Simulation summary

Calculations on an orthorhombic BaCu2VO5(210) slab (space group P2_12_12_1, no. 19) (on: cation) with r²SCAN yield an E_ads(CO) on a metal or metalloid ion of -1.45 eV, an E_ads(H2O) on a metal or metalloid ion of -0.70 eV and an E_ads(CO) − E_ads(H2O) on a metal or metalloid ion of -0.75 eV.